First-principles data

NbTeSe [Pmma] / PET-OMat, harmonic (on a structure that the potential relaxed and DFT didn't) / upper-to-lower edge frequency ratio of the lowest phonon band gap (machine-learning potential, 1 if no gap): 1 / MLIP zero-point energy E_ZPE: 26.7 meV/atom / harmonic lattice entropy at 298 K from ML force field phonons: 113.1 J/(mol K) / MLIP harmonic CV(298 K): 71.4 J/(mol K)
Cs2RbI3 [C2/m] / a learned potential, harmonic, on a structure that the potential relaxed and DFT didn't / upper-to-lower edge frequency ratio of the lowest phonon band gap (machine-learning potential, 1 if no gap): 1 / MLIP zero-point energy E_ZPE: 10.3 meV/atom / harmonic lattice entropy at 298 K from ML force field phonons: 359.4 J/(mol K)
CaPdN [P4/mmm] / a learned potential, harmonic, on a structure that the potential relaxed and DFT didn't / upper-to-lower edge frequency ratio of the lowest phonon band gap (machine-learning potential, 1 if no gap): 1.04 / MLIP zero-point energy E_ZPE: 51.5 meV/atom / harmonic lattice entropy at 298 K from ML force field phonons: 77.7 J/(mol K)
Ti4NbC4N [R-3m] / a learned potential, harmonic, on a structure that the potential relaxed and DFT didn't / upper-to-lower edge frequency ratio of the lowest phonon band gap (machine-learning potential, 1 if no gap): 1.08 / MLIP zero-point energy E_ZPE: 81.2 meV/atom / harmonic lattice entropy at 298 K from ML force field phonons: 134 J/(mol K)